[vdW-DF-cx] niobium nitride NbN [P-62m]: volume of the unit cell = 67.88 Å³, number of atoms in the cell = 6, volume per atom = 11.31 Å³
[PET-MAD-S 1.6+D3(BJ) (machine-learned potential)] mercury zinc telluride HgZn5Te6 [P3m1]: volume of the unit cell (12 atoms) = 348.5 Å³
[r²SCAN+D3(BJ)] ordered InSe0.75S0.25 [P3m1]: volume of the unit cell = 230.8 Å³, number of atoms in the cell = 8
[DFT-PBEsol] Si3NbN4 [Pm-3m]: volume of the unit cell (Z = 1) = 78.46 Å³
[DFT (r2SCAN)] Pb3CdTe4 [Cmmm]: volume of the unit cell (16 atoms) = 530.5 Å³
[PET-OMAD-S (machine-learned potential)] TaNb [Cmmm]: volume of the unit cell = 70.47 Å³, number of atoms in the cell = 4
[PET-MAD-S 1.6 (machine-learned potential)] beryllium copper tin sulfide BeCu2SnS4 [C2]: volume of the unit cell (16 atoms) = 294.1 Å³, volume per atom = 18.38 Å³
[DFT (r2SCAN)] Y-Co-Ag compound Y5Co2Ag2 [P-1]: volume of the unit cell (Z = 2) = 423.4 Å³
[r²SCAN+rVV10] cobalt aluminum telluride CoAlTe [C2/m]: volume of the unit cell = 265.6 Å³, number of atoms in the cell = 12
[DFT (r2SCAN)] thallium actinium tungsten oxide TlAcW2O8 [C2/c]: volume of the unit cell (48 atoms) = 724.8 Å³
[r²SCAN+rVV10] AuAsTe [P-1]: volume of the unit cell (6 atoms) = 153.1 Å³
[DFT (r2SCAN)] magnesium copper phosphide MgCu4P2 [R-3m]: volume of the unit cell (hexagonal axes) = 286.9 Å³, number of formula units Z = 3, volume per atom = 13.66 Å³
[SevenNet-l3i5+D3(BJ) (machine-learned potential)] Cu2InAlO4 [P-3m1]: volume of the unit cell = 94.86 Å³, number of formula units Z = 1
[DFT (LDA)] C2BrNO [P-1]: volume of the unit cell = 168.5 Å³, number of formula units Z = 2
[DFT (r2SCAN)] B2 LuIr [Pm-3m]: volume of the unit cell (2 atoms) = 37.10 Å³, volume per atom = 18.55 Å³
[DFT-PBEsol] PdSeTe [Pca2_1]: volume of the unit cell (Z = 4) = 256.6 Å³
[GFN1-xTB (tight binding)] TiSSe [P63mc] (remark: doubtful: it relaxed to a cell whose proportions differ from the given one's by over 8%): volume of the unit cell = 108.4 Å³, number of atoms in the cell = 6
[DFT (r2SCAN)] Ir-Ru compound IrRu3 [Pm-3m]: volume of the unit cell = 54.79 Å³, number of atoms in the cell = 4, volume per atom = 13.70 Å³
[DFT (r2SCAN)] copper cadmium sulfide Cu2CdS4 [I4_1/a]: volume of the unit cell (Z = 4) = 509.7 Å³
[DFT-PBEsol] strontium molybdenum fluoride SrMoF6 [R-3m]: volume of the unit cell (hexagonal axes) = 323.2 Å³, number of atoms in the cell = 24, volume per atom = 13.47 Å³
[DFT (r2SCAN)] Sc8CS4 [R-3m]: volume of the unit cell (hexagonal axes, 39 atoms) = 742.2 Å³, volume per atom = 19.03 Å³
[mBEEF] In2GaAsSb2 [P3m1]: volume of the unit cell (12 atoms) = 370.9 Å³
[DFT (r2SCAN)] ThHfSnO6 [Pna21]: volume of the unit cell = 475.6 Å³, number of atoms in the cell = 36
[DFT-PBEsol] Sn2C [I-4m2]: volume of the unit cell = 258.3 Å³, number of atoms in the cell = 12
[SevenNet-l3i5 (machine-learned potential)] Ti-Nb compound TiNb5 [Cmmm] (remark: doubtful: it relaxed to a cell whose proportions differ from the given one's by over 8%): volume of the unit cell (Z = 2) = 216.9 Å³
[SevenNet-l3i5 (machine-learned potential)] Ag-Cu-In compound Ag2CuIn [Pmm2]: volume of the unit cell (Z = 2) = 140.2 Å³, volume per atom = 17.52 Å³
[DFT (r2SCAN)] terbium nickel arsenide TbNi4As2 [P4_2/mnm]: volume of the unit cell = 194.5 Å³, number of atoms in the cell = 14
[DFT-PBEsol] ordered Sc0.5Al0.5N [P3m1]: volume of the unit cell (12 atoms) = 147.2 Å³, volume per atom = 12.27 Å³
[DFT (r2SCAN)] Mg-Ag-In compound Mg3AgIn4 [C2/m]: volume of the unit cell (Z = 2) = 378.6 Å³, volume per atom = 23.66 Å³
[DFT (r2SCAN)] FeBi2 [Pnnm]: volume of the unit cell = 151.4 Å³, number of formula units Z = 2, volume per atom = 25.24 Å³
[DFT (LDA)] CoAl [R-3m] (remark: doubtful): volume of the unit cell (hexagonal axes, 6 atoms) = 68.93 Å³
[DFT (r2SCAN)] PtPdAg4 [Pmmm]: volume of the unit cell = 98.49 Å³, number of atoms in the cell = 6